DFT results

Crystal	Symmetry	System	Theory	Remark	Result
AgIn₄GaSe₈ (silver indium gallium selenide)	P4̄2m, tetragonal	-	r2SCAN+rVV10	-	calculated least direct gap 0.86 eV
Zr5Cu3	P4/mmm	-	r2SCAN meta-GGA	-	density of states within about 0.4 eV of the Fermi level 0.816 states/eV per atom
La₂CoIr₃P₄ (lanthanum cobalt iridium phosphide)	P4̄m2, tetragonal	-	r2SCAN meta-GGA	-	elastic constant (C11) 269 GPa; elastic constant (C12) 116 GPa; elastic constant (C13) 113 GPa; elastic constant (C33) 270 GPa; elastic constant (C44) 90.2 GPa; elastic constant (C66) 61.4 GPa
intermetallic MoZn₂	P6₃/mmc, hexagonal	(101̄2) surface plane	DFT (PBEsol)	-	work function 4.36 eV
Zn₂GeSiN₄	P2₁, monoclinic	Ge vacancy (V_Ge)	r2SCAN with HSE06 band edges	-	unpaired electrons (charge -4) 0.00
Ir(NO₂)₃	R3̄, rhombohedral	-	r2SCAN meta-GGA	-	formation energy -0.32 eV/atom
PbFCl-type yttrium fluorosulfide	-	holes	HSE06+SOC	-	Seebeck coefficient at 300 K (doping 1e+18 per cm³) 518 μV/K; Seebeck coefficient at 300 K (doping 1e+19 per cm³) 323 μV/K; Seebeck coefficient at 300 K (doping 1e+20 per cm³) 157 μV/K; Seebeck coefficient at 300 K (doping 1e+21 per cm³) 42 μV/K
Tb₉Sb₅O₅	P4/n, tetragonal	-	r2SCAN meta-GGA	-	states at the Fermi level per eV per atom of its element (Tb 5d) 0.41; states at the Fermi level per eV per atom of its element (Sb 5s) 0.004; states at the Fermi level per eV per atom of its element (Sb 5p) 0.067; states at the Fermi level per eV per atom of its element (O 2p) 0.025
Y₃CuSi₂ (yttrium copper silicide)	Pnma, orthorhombic	-	r2SCAN meta-GGA	-	states at the Fermi level 0.59 per eV per atom
half-Heusler VRuSb	-	-	r2SCAN meta-GGA	signs depend on the cell's orientation	ions' part of the Pockels coefficient (r41) -0.84 pm/V
Y2PtSi	P21/m	-	r2SCAN meta-GGA	-	colour CIELAB (L*) 77; colour CIELAB (a*) 0.00; colour CIELAB (b*) 10; colour CIELAB (C*) 10
Hg₂Ge₂As₃P	C2, monoclinic	-	HSE06 hybrid DFT	-	calculated band gap 0.00 eV